compound	space group	system	theory	min. optical phonon freq. at Γ (imag. as negative) [1/cm]
Ba2YO3F	P4/nmm	-	SevenNet-l3i5 (machine-learned potential)	-28.41
Ba2V3O9	P2_1	uniaxially strained by +2.25% along [001], zero transverse strain	r2SCAN	49.01
LuScSe2	R-3m	-	PBEsol	66.57
Ba2ZnAl	R3m	-	HISS	49.21
MgHfF6	P-31c	-	SevenNet-0 (machine-learned potential)	76.00
Ti4Al3	P6/mmm	+1.5% shear strain between [1-100] and [0001]	MACE-MPA-0 (machine-learned potential)	105.4
CuO (cupric oxide)	P4_2/mmc	+4.5% (100) biaxial strain	vdW-DF3-opt2	164.9
LaTlSeTe	R3m	-	AM05	45.50